Compound & Space group & Case & Theory & Result \\
\hline
trigonal Ta$_3$WC$_2$ & P3m1 & - & PBEsol & mean density of states in a window of roughly ±0.2 eV centred on E$_F$ 0.298 states/eV per atom; arithmetic mean of the Voigt and Reuss shear moduli 155.1 GPa; Hill-averaged Young's modulus 394.1 GPa; C$_{11}$ 511.7 GPa; C$_{12}$ 168.4 GPa; C$_{13}$ 171.3 GPa \\
tetragonal VCd$_3$ & I4/mmm & - & PW91 & mean density of states in a window of roughly ±0.2 eV centred on E$_F$ 0.765 states/eV per atom; mean Fermi speed 3.624 10⁵ m/s; spin polarization near the Fermi level 41.15 %; highest spin moment of any atom 3.189 μ_B \\
ScBi & Fm-3m & - & r2SCAN & mean density of states in a window of roughly ±0.2 eV centred on E$_F$ 0.157 states/eV per atom; mean Fermi speed 6.279 10⁵ m/s \\
CsCl-type ScAg & - & - & PBEsol & mean density of states in a window of roughly ±0.2 eV centred on E$_F$ 0.844 states/eV per atom; mean Fermi speed 4.382 10⁵ m/s; arithmetic mean of the Voigt and Reuss shear moduli 34.57 GPa; Hill-averaged Young's modulus 92.16 GPa; C$_{11}$ 119.3 GPa; C$_{12}$ 78.33 GPa \\
rhombohedral Y$_2$C & R$\bar{3}$m & -1.5% uniaxial strain along [0001] & LDA & mean density of states in a window of roughly ±0.2 eV centred on E$_F$ 0.963 states/eV per atom; mean Fermi speed 2.225 10⁵ m/s \\
CaZn2Sb2 & P-3m1 & at 1.5 GPa & PBEsol & mean density of states in a window of roughly ±0.2 eV centred on E$_F$ 0.048 states/eV per atom \\
fcc VH$_2$ & - & - & r2SCAN & mean density of states in a window of roughly ±0.2 eV centred on E$_F$ 0.454 states/eV per atom; mean Fermi speed 3.567 10⁵ m/s \\
tetragonal TiTaC$_2$ & P4/mmm & - & r2SCAN & mean density of states in a window of roughly ±0.2 eV centred on E$_F$ 0.281 states/eV per atom; mean Fermi speed 7.388 10⁵ m/s; arithmetic mean of the Voigt and Reuss shear moduli 230.2 GPa; Hill-averaged Young's modulus 551.6 GPa; C$_{11}$ 603.0 GPa; C$_{12}$ 182.0 GPa \\